compound & space group & functional & MAE per unit volume [MJ/m³] & magnetic anisotropy ΔE [meV per magnetic atom] & spin magnetization [T] \\
\hline
MnHf3Se8 & R-3m & r²SCAN+SOC & -0.12 & -0.22 & 0.12 \\